First-principles data

According to HSE06, Sc substituting for Ce in ceria (CeO<sub>2</sub>) (Fm-3m) (remark: the host may rearrange around Sc_Ce(+2); shallow levels aren't counted) has a highest stable charge state of 2 e.
According to HSE06, the Mg-Mg pair (Mg<sub>In</sub>–Mg<sub>In</sub>) in In1 P1 (remark: the host may rearrange around Mg_In–Mg_In(0); shallow levels aren't counted) has a highest stable charge state of 0 e.
According to HSE06, the Sb-H pair (Sb<sub>Si</sub>–H<sub>i</sub>) in Si (remark: shallow levels aren't counted) has a highest stable charge state of 2 e and a min. stable charge state of 0 e.